We ran PBEsol on CuAsSe (P-3m1) and found that its unit cell volume (Z = 2) is 126.3 Å³. When LaY3S6 (P21/m) is calculated with r²SCAN, the unit cell volume (20 atoms) is 482.6 Å³. When MgPd₃Ag₂ (P-3m1) is calculated with r²SCAN, the unit cell volume (6 atoms) is 95.40 Å³. When Bi3InTe6 (R3m) is calculated with r2SCAN+rVV10, the unit cell volume (hexagonal axes) is 1078 Å³ and the number of atoms in the cell is 30. We ran r²SCAN on WPtAu (P4/nmm) and found that its unit cell volume is 97.20 Å³ and its number of atoms in the cell is 6. We ran r²SCAN on CdZn3Se4 (P3m1) and found that its unit cell volume (8 atoms) is 193.4 Å³. When TaPt₆Cu (P4/mmm) is calculated with r²SCAN, the unit cell volume is 120.1 Å³ and the number of formula units Z is 1. We ran r²SCAN on SrTi3Ag5 (Pmma) and found that its unit cell volume (Z = 8) is 1454 Å³. We ran optB86b-vdW on Hf₂GeSiO₈ (Cmm2) and found that its unit cell volume is 254.9 Å³ and its number of atoms in the cell is 24. We ran r²SCAN on Ca₄P₂O (I4/mmm) and found that its unit cell volume is 302.7 Å³ and its number of formula units Z is 2. We ran r²SCAN on Bi₄S₂SeTe₃ (Imm2) and found that its unit cell volume is 622.6 Å³ and its number of atoms in the cell is 20. When HfGeO4 (P21/c) is calculated with r²SCAN, the unit cell volume is 129.8 Å³ and the number of formula units Z is 2. We ran PBE+D3 on orthorhombic palladium monogermanide and found that its unit cell volume (Z = 4) is 127.6 Å³. We ran PBEsol on Zr₃TiO₈ (P-43m) and found that its unit cell volume is 129.0 Å³ and its number of formula units Z is 1. We ran PET-OMat-S (machine-learned potential) on strontium monoxide (P6₃/mmc) and found that its unit cell volume is 69.52 Å³ and its number of atoms in the cell is 4. When Li₂SeS (P6₃mc) is calculated with r2SCAN+rVV10, the unit cell volume is 141.0 Å³, the number of formula units Z is 2 and the volume per atom is 17.62 Å³. When Ge2SiN4 (Pm) is calculated with PBEsol, the unit cell volume (Z = 2) is 164.2 Å³. We ran r²SCAN on La₂CoRh₂Ni (C2/m) and found that its unit cell volume is 207.5 Å³ and its number of atoms in the cell is 12. We ran PBEsol on CdZn3S3Se (R3m) and found that its unit cell volume (hexagonal axes) is 511.1 Å³ and its number of formula units Z is 3. When V₆GaSi (Pm-3) is calculated with r²SCAN, the unit cell volume is 104.9 Å³, the number of atoms in the cell is 8 and the volume per atom is 13.11 Å³. When Sr₂ZrO₄ (Pbam) is calculated with r2SCAN+rVV10, the unit cell volume (14 atoms) is 207.6 Å³. We ran r²SCAN on Cs₄Pa₃Ge₄O₁₇ (C2/m) and found that its unit cell volume is 1084 Å³ and its number of atoms in the cell is 56. When In₂NAs (P-4m2) is calculated with PET-OMAD-S (machine-learned potential), the unit cell volume is 84.89 Å³ and the number of atoms in the cell is 4. We ran PBE on BaCaS₂ (P4/mmm) and found that its unit cell volume is 115.8 Å³ and its number of formula units Z is 1.